With r2SCAN+rVV10, we obtain for rhombohedral Ge1 Mg3 Se4 in R3m, #160 a magnetic moment per atom of 0.00 μB per atom.

Calculations on orthorhombic Se3 Sn1 Zr1 in Pnma, #62 with HSE06+D3 yield a magnetic moment per atom of 0.00 μB per atom.

Calculations on hexagonal Na1 Sb1 Sr1 in P-62m, #189 with r²SCAN yield a magnetic moment per atom of 0.00 μB per atom.

Calculations on CsZr3RuSb3 in P63/m with r2SCAN+rVV10 (remark: the magnetic order is undecided) yield a magnetic moment per atom of 0.07 μB per atom.

Calculations on rhombohedral Cl5 N1 in R3m, #160 with r2SCAN+D3 yield a magnetic moment per atom of 0.00 μB per atom.

With r²SCAN, we obtain for orthorhombic B2 Co2 Gd1 Ni1 in Cmmm, #65 (remark: the magnetic order is undecided) a magnetic moment per atom of 1.18 μB per atom.

With GGA-PBE, we obtain for CaF2 in Fddd a magnetic moment per atom of 0.00 μB per atom.

Calculations on orthorhombic F5 I1 Mn1 Ra2 in Immm, #71 with HSE yield a magnetic moment per atom of 0.00 μB per atom.

With r2SCAN+U, we obtain for monoclinic Fe1 Li1 Nb1 O4 in Cm, #8 a magnetic moment per atom of 0.00 μB per atom.

Calculations on triclinic Au2 O6 Sr3 in P1, #1 with r²SCAN yield a magnetic moment per atom of 0.00 μB per atom.

Calculations on tetragonal Co1 Ge2 Ta6 in I4/mcm, #140 with GGA-PBE yield a magnetic moment per atom of 0.00 μB per atom.

With HSE, we obtain for Cs2Be3S4 in Ibam a magnetic moment per atom of 0.00 μB per atom.

Calculations on Mg2BC in P63/mmc with r²SCAN yield a magnetic moment per atom of 0.00 μB per atom.

Calculations on monoclinic F2 Mn2 Mo2 O7 in P2/m, #10 with r2SCAN+U yield a magnetic moment per atom of 0.00 μB per atom.

With r²SCAN, we obtain for rhombohedral C6 Ca1 La3 in R3c, #161 a magnetic moment per atom of 0.00 μB per atom.

Calculations on tetragonal Ag1 As4 Ga1 Si2 in I-4, #82 with r2SCAN+rVV10 yield a magnetic moment per atom of 0.00 μB per atom.

Calculations on YHf2Ir3 in P4/mmm with r²SCAN yield a magnetic moment per atom of 0.00 μB per atom.

With LDA, we obtain for tetragonal Br4 Cu1 K2 in P4/mmm, #123 a magnetic moment per atom of 0.00 μB per atom.

With GGA-PBEsol, we obtain for trigonal Ge3 Li3 Mg2 Pd3 in P3m1, #156 a magnetic moment per atom of 0.00 μB per atom.

With r²SCAN, we obtain for rhombohedral Pt4 Yb3 in R-3, #148 a magnetic moment per atom of 0.22 μB per atom.

Calculations on TiVCl6 in Fdd2 with GGA-PBE yield a magnetic moment per atom of 0.38 μB per atom.

With GGA-PBE, we obtain for hexagonal Ir7 Sn6 in P-62m, #189 a magnetic moment per atom of 0.00 μB per atom.

Calculations on monoclinic B1 K1 O4 Pt1 in P21/m, #11 with r²SCAN yield a magnetic moment per atom of 0.00 μB per atom.

With r²SCAN, we obtain for SrBeB2C in Pnma a magnetic moment per atom of 0.00 μB per atom.